Computed values

Task: estimate the r2SCAN meta-GGA result for InV4C2P [P-6m2, No. 187].
Answer: field gradient Vzz (P) -3.52 ×10²¹ V/m² and field gradient's asymmetry (P) 0.00